Simulation summary

When Sn<sub>2</sub>PbSi [I-42d, No. 122] (+1% [110] uniaxial strain) is calculated with OFR2, the DOS near E<sub>F</sub> (about ±0.2 eV) is 0.066 states/eV per atom.
We ran vdW-DF3-opt1 on ZrTiSnTe<sub>6</sub> [P3m1, No. 156] and found that its DOS near E<sub>F</sub> (about ±0.2 eV) is 0.434 states/eV per atom.
We ran hybrid DFT (HSE06) on BaLaAu2Sn2 [P-3m1] and found that its DOS near E<sub>F</sub> (about ±0.2 eV) is 0.333 states/eV per atom.
When MnCo2Al [Fm-3m] is calculated with TASK, the DOS near E<sub>F</sub> (about ±0.2 eV) is 0.681 states/eV per atom, the mean magnitude of the group velocity on the Fermi surface is 3.260 10⁵ m/s, the spin polarisation near the Fermi level is -37.24 % and the maximum spin magnetic moment on a single atom is 3.273 μ_B.